Formula & Space group & Case & Theory & Strain perpendicular to the (110) plane [%] \\
\hline
zirconium silicate & I41/amd, No. 141 & biaxially strained by +2% in the (110) plane & DFT-r2SCAN & -2.358 \\